Simulation summary

Task: estimate the SG4 result for Bi3Sb2Se [Immm, #71].
Answer: unit cell volume (Z = 2) 354.9 Å³

Task: estimate the DFT-PBE result for Nb2GeSn [P3m1].
Answer: unit cell volume (8 atoms) 166.4 Å³

Task: estimate the AM05 result for antifluorite Mg2Pb.
Answer: cell volume V 325.4 Å³ and number of formula units Z 4

Task: estimate the DFT-r2SCAN result for CuAl3P2Se2 [P-4m2, #115].
Answer: unit cell volume (Z = 1) 168.0 Å³ and volume per atom 21.00 Å³

Q: What does DFT-PBEsol give for wurtzite ZnO [P6_3mc, #186]?
A: The cell volume is 47.11 Å³ and the number of atoms in the cell is 4.

Q: What does DFT-r2SCAN give for MgGeO3 [R32, #155]?
A: The volume of the unit cell (hexagonal axes) is 288.0 Å³ and the number of atoms in the cell is 30.

Q: What does DFT-r2SCAN give for intermetallic PmUSn3 [P4/mmm, #123]?
A: The conventional cell volume is 294.2 Å³, the number of formula units Z is 2 and the volume per atom is 29.42 Å³.

Q: What does MACE-MPA-0 (machine-learned potential) give for gallium aluminum nitride (GaAlN2) [Ima2, #46]?
A: The unit-cell volume is 357.0 Å³ and the number of formula units Z is 8.

Q: What does DFT-PBEsol give for holmium zinc titanium oxide (Ho2ZnTiO6) [P2_1/m, #11]?
A: The conventional cell volume is 222.6 Å³ and the number of atoms in the cell is 20.

Task: estimate the r2SCAN+U+rVV10 result for rubidium potassium chromium bromide (Rb2KCrBr6) [P2_1/c, #14].
Answer: unit cell volume (Z = 2) 663.6 Å³

Task: estimate the DFT-r2SCAN result for intermetallic Ho5Tl3 [P6_3/mcm, #193].
Answer: unit cell volume (Z = 2) 453.9 Å³ and volume per atom 28.37 Å³

Task: estimate the PET-OMat-S+D3(BJ) (machine-learned potential) result for 3R-WSe2.
Answer: unit cell volume (hexagonal axes, 9 atoms) 179.8 Å³ and volume per atom 19.98 Å³

Task: estimate the DFT-PBEsol result for CdZn4Te5 [R3m].
Answer: cell volume (hexagonal axes) 873.1 Å³ and number of atoms in the cell 30

Q: What does DFT-r2SCAN give for VS2I2 [P-1, #2]?
A: The conventional cell volume (10 atoms) is 294.1 Å³ and the volume per atom is 29.41 Å³.

Q: What does WC give for Sb2TlP3 [P-6m2, #187]?
A: The unit cell volume (6 atoms) is 168.3 Å³.

Task: estimate the DFT-PBEsol result for cesium zinc arsenide (CsZnAs) [P6_3/mmc, #194].
Answer: unit-cell volume (6 atoms) 178.3 Å³ and volume per atom 29.71 Å³

Task: estimate the rev-vdW-DF2 result for MoPt2Se5Te [Cm].
Answer: unit cell volume (Z = 2) 412.9 Å³

Task: estimate the optB88-vdW result for trigonal Te.
Answer: unit cell volume 107.3 Å³ and number of atoms in the cell 3

Q: What does DFT-PBEsol give for gold molybdenum oxide (Au2MoO4) [Fd-3m, #227]?
A: The cell volume V (Z = 8) is 805.7 Å³ and the volume per atom is 14.39 Å³.

Task: estimate the DFT (LDA) result for Sr3MgIn [Cmcm].
Answer: volume of the unit cell (20 atoms) 696.6 Å³

Q: What does DFT-PBEsol give for Hg3STe2 [P3m1, #156]?
A: The volume of the conventional unit cell (6 atoms) is 189.3 Å³ and the volume per atom is 31.55 Å³.

Q: What does DFT (LDA) give for thallium cadmium fluoride (Tl2CdF4) [I4/mmm, #139]?
A: The unit cell volume is 252.5 Å³ and the number of formula units Z is 2.

Task: estimate the r2SCANh result for AgAuTeS3 [P2_1/c, #14].
Answer: unit cell volume 630.7 Å³, number of formula units Z 4 and volume per atom 26.28 Å³

Q: What does DFT-r2SCAN give for lanthanum rhodium silicide (LaRhSi) [P4/nmm, #129]?
A: The volume of the unit cell is 132.0 Å³, the number of formula units Z is 2 and the volume per atom is 22.00 Å³.

Task: estimate the DFT-r2SCAN result for rock-salt SrO [Fm-3m, #225].
Answer: cell volume V 138.1 Å³ and number of atoms in the cell 8

Task: estimate the DFT-PBEsol result for Ga2Al3P5 [R3m].
Answer: cell volume V (hexagonal axes) 610.0 Å³ and number of formula units Z 3

Q: What does DFT-r2SCAN give for intermetallic Ba2MgAu3 [Pmmn, #59]?
A: The unit cell volume is 348.1 Å³ and the number of formula units Z is 2.

Task: estimate the DFT-r2SCAN result for intermetallic CoNi5Rh2 [Pbam, #55].
Answer: cell volume V 185.3 Å³, number of formula units Z 2 and volume per atom 11.58 Å³

Task: estimate the DFT-r2SCAN result for intermetallic NiZn4 [I4/m, #87].
Answer: unit-cell volume (Z = 2) 128.7 Å³

Q: What does SevenNet-l3i5 (machine-learned potential) give for GdGeO [C2/m, #12]?
A: The volume of the conventional unit cell is 220.0 Å³ and the number of atoms in the cell is 12.

Task: estimate the r2SCAN50 result for SiGe3 [R3m, #160].
Answer: volume of the conventional unit cell (hexagonal axes, 24 atoms) 514.0 Å³ and volume per atom 21.42 Å³

Task: estimate the DFT-r2SCAN result for Cu [Fm-3m, #225].
Answer: cell volume 45.77 Å³ and number of atoms in the cell 4